Calculations on CsFeP2S7 in C2, no. 5 with r2SCAN+rVV10 yield an electron effective mass along a of 2.3 m0 and an electron m* (∥ b) of 17 m0.
Calculations on olivine LiMgAsO4 with DFT (r2SCAN) yield a r2SCAN Eg w/o SOC of 4.57 eV.